{"compound": "1T-TiSe2", "system": "+1.5% uniaxial deformation along [1-100], cell otherwise fixed", "method": "vdW-DF3-opt1", "density of states within about 0.2 eV of the Fermi level [states/eV per atom]": 0.310, "mean Fermi velocity [10⁵ m/s]": 3.249}